DFT results

Within r2SCAN, monoclinic ordered Mg0.5Cd0.5S [No. 8] is found to have a mean force-constant self-term for Mg of 111 N/m, a mean force-constant self-term for Cd of 97 N/m and a mean force-constant self-term for S of 126 N/m.
tetragonal Ge3La2Ni4Si [No. 115] was studied in r2SCAN, where its ρ × λ (worst axis) equals 24.8 ×10⁻¹⁶ Ω m².
half-Heusler AuErSn [No. 216] (at 300 kelvin) was studied in r2SCAN, where its cubic anharmonicity of the forces at classical thermal amplitudes as a percentage of the harmonic term equals 16, its percent of heat-carrying phonon scattering due to four-phonon processes equals 7 and its off-diagonal contribution to lattice thermal conductivity in percent equals 1.
Within r2SCAN, tetragonal AsCs2K2Mg4Sb3 [No. 107] is found to have a Debye characteristic temperature from elastic data of 185.9 K.
Sr6MnN5 [P63/mcm] was studied in r2SCAN, where its E_hull equals 11 meV/atom, its cohesion energy equals 3.97 eV atom⁻¹ and its ρ_calc equals 4.37 g cm⁻³.
Within r2SCAN, YSc2MgRh4 [R-3m] is found to have an unscreened free-carrier plasma energy ħω_p of 4.85 eV, a smallest principal Drude plasma energy ħω_p of 4.78 eV, a lowest plasmon frequency of 11.40 eV, a −ε′/ε″ (633 nm) of 0.51, a solar absorptance α_s (opaque) of 40 % and a fraction of daylight transmitted by a 10-nm-thick film of 40 %.
Within r2SCAN, a hafnium-on-lanthanum substitution (Hf_La) in tetragonal Cu2La2O5 [No. 84] (1/8 substitution) is found to have a near-Fermi-level density of states (DOS, window half-width ≈ 0.4 eV) of 0.354 states/eV per atom.
Cu3Mg2SbO6 [R-3c] was studied in r2SCAN, where its one-dimensional r.m.s. amplitude of vibration of copper atoms at 0 K equals 0.049 Å, its one-dimensional r.m.s. amplitude of vibration of magnesium atoms at 0 K equals 0.050 Å, its one-dimensional r.m.s. amplitude of vibration of antimony atoms at 0 K equals 0.029 Å and its one-dimensional r.m.s. amplitude of vibration of oxygen atoms at 0 K equals 0.051 Å.
triclinic C13H20Br2N4Ni [No. 2] was studied in r2SCAN+rVV10, where its net spin moment equals 0.1 μB/atom.
orthorhombic Mg2Pd5Si [No. 55] was studied in r2SCAN, where its CIELAB lightness equals 83, its CIE a* equals 2, its b* equals 4 and its colour coordinate C* (CIELAB) equals 4.
cubic FeNi7 [No. 225] was studied in r2SCAN, where its shear modulus of elasticity equals 105 GPa and its E-modulus equals 271 GPa.
Within HSE06, triclinic NbWZr10 [No. 2] is found to have a near-Fermi-level density of states (DOS, window half-width ≈ 0.4 eV) of 1.068 states/eV per atom.
triclinic Cs2Fe2O9P2 [No. 2] was studied in r2SCAN+U, where its formation energy from the elements equals -2.3 eV atom⁻¹.
N-type carriers in collinsite (Ca2Mg(PO4)2·2H2O) was studied in r2SCAN with spin–orbit coupling, where its 900 K Seebeck coefficient when doped to 1e+18 carriers per cubic centimeter equals -545 uV/K, its 900 K Seebeck coefficient when doped to 1e+19 carriers per cubic centimeter equals -348 uV/K and its 900 K Seebeck coefficient when doped to 1e+20 carriers per cubic centimeter equals -165 uV/K.
The (112) surface of HfPdSi [Pnma] was studied in r2SCAN, where its E_vac − E_F equals 4.4 eV.
Within r2SCAN+U, Ba2FeO4 [I4/mmm] is found to have a free-carrier plasma frequency of 2.13 eV, a Fermi-surface rms average of v_F of 5.56 ×10⁵ m/s, a resistivity–mean free path product (ρλ) of 61.6 ×10⁻¹⁶ Ω m², a smallest principal plasma frequency of 0.32 eV, a maximum plasma frequency of 2.60 eV and a ρλ product along the best axis of 41.5 ×10⁻¹⁶ Ω m².
Within r2SCAN with HSE06 band edges, PdSn3 on Ga2AsSb(001) (remark: this method failed its lab check) is found to have an electron barrier height of 0.20 eV and a hole barrier height of 0.21 eV.
tetragonal GeMgP2 [No. 122] was studied in r2SCAN, where its κ_L along c at room temperature (r2SCAN-BTE) equals 25.86 W/mK.
Within r2SCAN+D3(BJ), the (110) surface of BeSnSb2 [I-42d] (19.2 Å film) is found to have an E_vac − E_CBM of 4.6 eV.
Within PBEsol, KIrO2 [P63/mmc] (remark: doubtful: two programs disagree under PBEsol) is found to have a conduction-band effective mass of 1.16 m0.
tetragonal CuGe4Ir [No. 140] was studied in r2SCAN, where its unsigned quadrupole coupling constant (QCC) of Ge equals 17.6 MHz and its highest NQR transition frequency for Ge equals 2.92 MHz.
a (10-10)-oriented trigonal AlCo4W surface [No. 164] (film thickness 12.0 Å) was studied in r2SCAN+rVV10, where its net spin moment equals 1.1 μB/atom.
tetragonal CaLa4S5 [No. 87] was studied in r2SCAN+rVV10, where its 16 component of the elastic stiffness tensor in Voigt notation equals 28.4 GPa.
Within r2SCAN+rVV10, monoclinic AlBiGa2Se6 [No. 15] (remark: without LO-TO splitting) is found to have a maximum zone-center phonon frequency (no LO-TO splitting) of 397 cm-1.
a Ti2AlN(0001) (P63/mmc)/Ga4GeO8(20-1) (C2/m) stack was studied in r2SCAN+rVV10 (remark: this method failed a lab check: work of separation), where its ideal work of separation (W_sep) equals 3.62 J m⁻².
orthorhombic CoNi2Sc2Si [No. 38] was studied in r2SCAN, where its ρ_calc equals 5.98 g cm⁻³, its decomposition energy (negative if stable) equals 9 meV/atom, its cohesion energy equals 5.10 eV atom⁻¹ and its DOS at E_F equals 0.53 per eV per atom.
Within PBEsol, LaZn2InGe [Imm2] is found to have a near-Fermi-level density of states (DOS, window half-width ≈ 0.2 eV) of 0.422 states/eV per atom, a free-carrier plasma energy averaged over all directions of 3.589 eV and a ⟨ρλ⟩ (orientational average) of 20.83 10⁻¹⁶ Ω m².
Na2CePuBr8 [P2/m] was studied in r2SCAN+U, where its net spin moment equals 0.0 μB/atom.
tetragonal BaO4RuSr [No. 107] was studied in r2SCAN, where its shear modulus of elasticity equals 67.3 GPa, its E-modulus equals 173 GPa, its transverse contraction ratio equals 0.28, its ρ_calc equals 6.37 g cm⁻³, its bulk modulus B equals 131 GPa and its universal anisotropy index A^U equals 0.32.
Within B3LYP, orthorhombic CdHg3MgSe5 [No. 44] (4.5 GPa) is found to have a spectral reflectance at 589 nm of 24.54 %, a refractive index at 589 nm of 2.881 and a 193 nm extinction coefficient of 1.503.
Within rev-vdW-DF2, orthorhombic Pb3Pt4SiTi4 [No. 38] (remark: doubtful) is found to have a conduction-band effective mass of 1.20 m0.
orthorhombic Mn3Po2Te [No. 59] was studied in r2SCANh, where its r2SCANh band gap equals 1.87 eV and its E_g,dir − E_g (r2SCANh) equals 0.29 eV.